Computed values

BaHCl (P4/nmm) was studied in r²SCAN, where its electron Frohlich coupling equals 2.50, its electron polaron binding equals 118 meV, its electron polaron mass equals 0.91 m_e, its hole Frohlich coupling equals 5.54 and its mean longitudinal polar phonon equals 46 meV.

Within r²SCAN+rVV10 and r²SCAN, CdIn2Se4 (cadmium indium selenide) (I-42m) is found to have an electron Frohlich coupling of 0.450, an electron polaron binding of 10 meV, an electron polaron mass of 0.14 m_e, a hole Frohlich coupling of 0.972, a hole polaron binding of 23 meV and a hole polaron mass of 0.69 m_e.